Crystal, Symmetry, System, Method, Wavenumber of the lowest-lying optical phonon at the Brillouin zone centre (negative if imaginary) [cm^-1]
lithium iodide (LiI), #225, +2% strain applied along the [001] axis, PBEsol, 119.8